DFT-r2SCAN gives tetragonal Ga2AlNSb2 [I-4m2, No. 119] an average volume per atom of 20.5 A^3/atom. DFT-r2SCAN gives monoclinic Ga5Al [P2_1/m, No. 11] a real dielectric function ε1(633 nm) of -31 and an imaginary dielectric function ε2(633 nm) of 49. Measurements on BaY2F8 (C2/m) find a Debye temperature of 389 K (calorimetric, from specific heat at 1.5-25 K). DFT-r2SCAN gives BaY2F8 [P4/mmm] a highest phonon frequency ω_max of 460 cm⁻¹, an average phonon wavenumber of 245 cm⁻¹, a Debye temperature from the mean phonon frequency of 470 K, a largest phonon band gap of 0 cm⁻¹, a zero-point energy of 45.6 meV per atom and a specific heat at constant volume at 298 K of 0.515 J g⁻¹ K⁻¹. DFT-r2SCAN predicts that cubic TiAuIn [F-43m, No. 216] (remark: signs depend on the cell's orientation) has a piezoelectric matrix element d14 (strain-charge form) of -2.0 pC/N. r²SCAN+U gives cubic Sr6UO8 [Fm-3m, No. 225] a μ_0M_s of 0.086 T. DFT-r2SCAN predicts that hexagonal Y3Pd13B2 [P6/mmm, No. 191] has an average net Bader charge per Y atom of 1.87 e, an average net Bader charge per Pd atom of -0.45 e and an average net Bader charge per B atom of 0.14 e. r²SCAN+rVV10 gives trigonal Cm2PoS2 [P-3m1, No. 164] a main component Vzz of the EFG tensor at Po of 0.95 ×10²¹ V/m², a η of the EFG at Po of 0.00, a main component Vzz of the EFG tensor at S of -0.91 ×10²¹ V/m², a η of the EFG at S of 0.00, a magnitude of the S quadrupole coupling constant of 1.52 MHz and a max. NQR freq. (S) of 0.762 MHz. DFT-r2SCAN predicts that cubic Mn4GeSe8 [F-43m, No. 216] (remark: without LO-TO splitting) has a top zone-centre optical mode of 252 cm⁻¹. r²SCAN + SOC gives p-type carriers in monoclinic Ba3V4O13 [C2/c, No. 15] (remark: The holes are so heavy that they may hop rather than move in bands, which the calculation assumes) a 900 K Seebeck coefficient when doped to 1e+18 carriers per cubic centimeter of 794 μV/K, a 900 K Seebeck coefficient when doped to 1e+19 carriers per cubic centimeter of 596 μV/K, a 900 K Seebeck coefficient when doped to 1e+20 carriers per cubic centimeter of 397 μV/K and a 900 K Seebeck coefficient when doped to 1e+21 carriers per cubic centimeter of 194 μV/K. DFT-r2SCAN gives trigonal BaPdIrO6 [P312, No. 149] an antiferromagnetic ordering temperature of 79 K, a mean-field ordering temperature of 100 K, a Weiss temperature θW of 41 K, a magnon bandwidth of 23 meV and a spin-wave velocity along the fastest direction of 5.1 km s⁻¹. r²SCAN+rVV10 predicts that triclinic C14H10N4O3 [P-1, No. 2] has an average net Bader charge per C atom of 0.22 e, an average net Bader charge per H atom of 0.17 e, an average net Bader charge per O atom of -0.75 e and an average net Bader charge per N atom of -0.62 e. HSE06+D3 predicts that orthorhombic YClF2 [Cmcm, No. 63] has a calculated minimum direct energy gap of 6.66 eV, a calculated band gap with SOC of 6.65 eV, a mass per unit volume of 3.47 g/cc and an energy relative to competing phases of 46 meV per atom. DFT-r2SCAN gives Zr4SiN2 [Cmcm] a plasma energy ħω_p of 2.9 eV, an rms Fermi velocity of 0.34 ×10⁶ m/s, a spin-summed Fermi-level DOS of 0.42 per eV per atom, an electron–phonon coupling constant λ of 0.53, a transport e-ph coupling strength (λtr) of 0.53 and a λtr-weighted median phonon energy of 23 meV. DFT-r2SCAN predicts that an isolated sheet of rhombohedral GeBi2S4 [R-3m, No. 166] (2 layers) (remark: doubtful) has a hole effective mass mh* harmonically averaged over directions of 0.969 m_0. DFT-HSE06 predicts that trigonal Y3ScC2Te2 [P3m1, No. 156] has a calculated band gap with SOC of 0.00 eV. DFT-r2SCAN gives orthorhombic Er3CrS6 [Pnnm, No. 58] (at 300 K) a median vg (heat carriers, highest-κ direction) of 1.8 km s⁻¹ and a κ-weighted median phonon lifetime for transport along the most conductive direction of 7.8 ps.